Calculated properties

BaNi2Ge in R-3m was studied in r2SCAN, where its imaginary part of the interband dielectric function at 0.5 eV equals 5.8, its imaginary part of the interband dielectric function at 0.75 eV equals 10, its imaginary part of the interband dielectric function at 1 eV equals 11, its imaginary part of the interband dielectric function at 1.25 eV equals 13, its imaginary part of the interband dielectric function at 1.5 eV equals 13 and its imaginary part of the interband dielectric function at 2 eV equals 13.
Within r2SCAN, Pd₅PtAu₂ in Pbam is found to have an imaginary part of the interband dielectric function at 3 eV of 9.0 and an imaginary part of the interband dielectric function at 5 eV of 4.7.
Within r2SCAN, Ca₂LaYS₄ in P2/m is found to have an imaginary part of the interband dielectric function at 3 eV of 0.86 and an imaginary part of the interband dielectric function at 5 eV of 3.2.
Nb3Ir2Pd in P4/mmm was studied in r2SCAN, where its imaginary part of the interband dielectric function at 0.5 eV equals 70, its imaginary part of the interband dielectric function at 0.75 eV equals 38, its imaginary part of the interband dielectric function at 1 eV equals 28, its imaginary part of the interband dielectric function at 1.25 eV equals 28, its imaginary part of the interband dielectric function at 1.5 eV equals 31 and its imaginary part of the interband dielectric function at 2 eV equals 25.
Within r2SCAN, Sr₂InGe in P2₁/m is found to have an imaginary part of the interband dielectric function at 0.5 eV of 3.5, an imaginary part of the interband dielectric function at 0.75 eV of 5.7, an imaginary part of the interband dielectric function at 1 eV of 7.7, an imaginary part of the interband dielectric function at 1.25 eV of 13, an imaginary part of the interband dielectric function at 1.5 eV of 12 and an imaginary part of the interband dielectric function at 2 eV of 18.
Within r2SCAN, Ti₅Sn₃S in P6₃/mcm is found to have an imaginary part of the interband dielectric function at 3 eV of 13 and an imaginary part of the interband dielectric function at 5 eV of 12.
Sc₂Cu₂Si₃ in Cmcm was studied in r2SCAN, where its imaginary part of the interband dielectric function at 0.5 eV equals 33, its imaginary part of the interband dielectric function at 0.75 eV equals 27, its imaginary part of the interband dielectric function at 1 eV equals 25, its imaginary part of the interband dielectric function at 1.25 eV equals 28, its imaginary part of the interband dielectric function at 1.5 eV equals 24 and its imaginary part of the interband dielectric function at 2 eV equals 23.
Within r2SCAN, La₂Ag₃In in Fmmm is found to have an imaginary part of the interband dielectric function at 3 eV of 7.5 and an imaginary part of the interband dielectric function at 5 eV of 5.8.
Hf2Ga in P63/mmc was studied in r2SCAN, where its imaginary part of the interband dielectric function at 3 eV equals 17 and its imaginary part of the interband dielectric function at 5 eV equals 9.7.
ZrRhPdSn in F-43m was studied in r2SCAN, where its imaginary part of the interband dielectric function at 0.5 eV equals 29, its imaginary part of the interband dielectric function at 0.75 eV equals 31, its imaginary part of the interband dielectric function at 1 eV equals 33, its imaginary part of the interband dielectric function at 1.25 eV equals 18, its imaginary part of the interband dielectric function at 1.5 eV equals 13 and its imaginary part of the interband dielectric function at 2 eV equals 14.
Sc₂Zr₂Ag in I4/mmm was studied in r2SCAN, where its imaginary part of the interband dielectric function at 3 eV equals 11 and its imaginary part of the interband dielectric function at 5 eV equals 6.4.
Within r2SCAN, ZrMnCoSi₂ in I-4m2 is found to have an imaginary part of the interband dielectric function at 3 eV of 13 and an imaginary part of the interband dielectric function at 5 eV of 9.5.
Within r2SCAN, Nb₂Rh₂In in P4/mbm is found to have an imaginary part of the interband dielectric function at 3 eV of 20 and an imaginary part of the interband dielectric function at 5 eV of 15.
Ca8As5Se in I-4 was studied in r2SCAN+rVV10, where its imaginary part of the interband dielectric function at 3 eV equals 11 and its imaginary part of the interband dielectric function at 5 eV equals 8.8.
Y₃InN₂ in P6₃/mmc was studied in r2SCAN, where its imaginary part of the interband dielectric function at 3 eV equals 5.9 and its imaginary part of the interband dielectric function at 5 eV equals 7.3.
Ca₇Si₃N₂ in P2/m was studied in r2SCAN, where its imaginary part of the interband dielectric function at 3 eV equals 9.0 and its imaginary part of the interband dielectric function at 5 eV equals 5.8.